DFT results

Formula & Space group & Theory & Result \\
\hline
Ti2Pd5 & C2/c & DFT-PBEsol & volume of the conventional unit cell 413.7 Å³; number of formula units Z 4 \\
Bi25TiO39 & P1 & r²SCAN+U & cell volume 1081 Å³; number of atoms in the cell 65 \\
Si4GeC3 & P-43m & DFT-PBEsol & volume of the unit cell (8 atoms) 100.8 Å³; volume per atom 12.60 Å³ \\
Sc2BN3 & P4/mmm & DFT-r2SCAN & cell volume V (Z = 2) 124.6 Å³; volume per atom 10.38 Å³ \\
ZrTiGe2Si2 & C2 & DFT-PBE & cell volume V (12 atoms) 196.8 Å³; volume per atom 16.40 Å³ \\
ZrSi5C6 & P3m1 & DFT-PBE & volume of the conventional unit cell 136.9 Å³; number of formula units Z 1; volume per atom 11.41 Å³ \\
IrPt2PdSi4 & Pm & DFT-PBE & volume of the unit cell (8 atoms) 120.3 Å³ \\
HfPd4Au & F-43m & vdW-DF-C09 & unit cell volume (24 atoms) 386.0 Å³ \\
LiHf2N3 & P-3m1 & PET-OMat-S (machine-learned potential) & volume of the unit cell 69.66 Å³; number of atoms in the cell 6 \\
EuZn2 & Imma & DFT-PBEsol & volume of the conventional unit cell 246.6 Å³; number of formula units Z 4 \\
orthorhombic silver indium selenide & - & MACE-MPA-0 (machine-learned potential) & cell volume (Z = 4) 467.6 Å³; volume per atom 29.22 Å³ \\
TaS (tantalum monosulfide) & P63/mmc & DFT-r2SCAN & unit cell volume 61.34 Å³; number of formula units Z 2 \\